DFT results

formula  symmetry  functional  result
CuTa2F12  P-1, no. 2  r²SCAN+rVV10  monolayer electron affinity 6.94 eV; monolayer total magnetic moment 1 μB per formula unit; geometric thickness of one layer (without vdW radii) 7.56 Å; bulk layer spacing d 8.36 Å; shortest interlayer contact distance d_min 2.81 Å
LaH2I  P-3m1  r²SCAN+rVV10  monolayer electron affinity 3.77 eV; geometric thickness of one layer (without vdW radii) 7.91 Å; lattice strain on going from bulk to free-standing monolayer 0.0 %; bulk layer spacing d 11.39 Å; shortest interlayer contact distance d_min 4.21 Å